DFT results

formula & space group & functional & result \\
\hline
Y$_{2}$TiNbSi$_{2}$ & P$\bar{4}$m2 & GGA-PBEsol & cell volume 120.2 Å³; number of formula units Z 1 \\
KSbSe$_{2}$ & C2/c & r²SCAN & unit cell volume (Z = 4) 536.6 Å³ \\
TaRhCuNi3 & R3m & MACE-MPA-0 (machine-learned potential) & unit-cell volume (hexagonal axes) 224.5 Å³; number of formula units Z 3; volume per atom 12.47 Å³ \\
NaGeSbTe$_{3}$ & Cm & r2SCAN+rVV10 & unit cell volume (12 atoms) 359.6 Å³ \\
ZnGaAlSeS$_{2}$Te & P1 & AM05 & unit cell volume (Z = 1) 170.2 Å³ \\
LiAgS & Cmme & PET-OMat-S+D3(BJ) (machine-learned potential) & unit-cell volume (Z = 4) 217.0 Å³ \\
CaFeAs$_{2}$O$_{6}$ & R3 & r²SCAN & cell volume (hexagonal axes, Z = 3) 432.1 Å³; volume per atom 14.40 Å³ \\
MoSb$_{2}$ & C2/m & r²SCAN & cell volume 257.6 Å³; number of formula units Z 4; volume per atom 21.47 Å³ \\
BaInNb$_{2}$N$_{5}$ & Pnma & r2SCAN+rVV10 & conventional cell volume 576.4 Å³; number of formula units Z 4; volume per atom 16.01 Å³ \\
Sr4AlGa3Ge4 & P-6m2 & r²SCAN & unit cell volume 300.0 Å³; number of atoms in the cell 12; volume per atom 25.00 Å³ \\
rhombohedral Sb & R$\bar{3}$m & GGA-PBEsol & unit cell volume (hexagonal axes) 178.8 Å³; number of atoms in the cell 6 \\
LiTa$_{3}$O$_{3}$ & Pm$\bar{3}$m & r²SCAN & cell volume V 78.26 Å³; number of atoms in the cell 7 \\
ordered InTe$_{0.5}$Se$_{0.5}$ & R3m & PBE+D3(BJ) & unit cell volume (hexagonal axes, 12 atoms) 387.2 Å³; volume per atom 32.26 Å³ \\
Ag$_{2}$ZnSnS$_{4}$ & Pmc2$_{1}$ & PET-OMat-S (machine-learned potential) & volume of the conventional unit cell (16 atoms) 379.6 Å³ \\
PtNiCoSi3 & Pm, monoclinic & BEEF-vdW & unit cell volume (Z = 2) 151.6 Å³ \\
PbMg$_{3}$SeTe$_{3}$ & P3m1 & HSE & volume of the conventional unit cell (8 atoms) 276.6 Å³ \\
TaVN & P3m1 & PET-OMat-S (machine-learned potential) & conventional cell volume (Z = 1) 36.52 Å³ \\
CuF$_{2}$ & C2/m & r²SCAN & conventional cell volume 201.2 Å³; number of formula units Z 6 \\
Mg$_{5}$SiP$_{2}$ & Pmmn & r2SCAN+rVV10 & unit cell volume 1376 Å³; number of atoms in the cell 64; volume per atom 21.50 Å³ \\
LiAl(SO3)2·10H2O & P1 & r2SCAN+rVV10 & volume of the conventional unit cell 309.6 Å³; number of formula units Z 1; volume per atom 7.740 Å³ \\
CH$_{7}$N$_{3}$O$_{3}$ & P2$_{1}$/c & LDA & volume of the conventional unit cell (Z = 4) 427.5 Å³ \\
Ta$_{3}$VO$_{10}$ & P1 & CHGNet 0.3.0 (machine-learned potential) & volume of the unit cell 169.1 Å³; number of formula units Z 1 \\
Sr$_{2}$Pd$_{6}$Ga & C2/m & HISS & cell volume 347.6 Å³; number of atoms in the cell 18 \\
GaAl$_{3}$N$_{2}$As$_{2}$ & Cmm2 & HSE & volume of the conventional unit cell 253.2 Å³; number of formula units Z 2 \\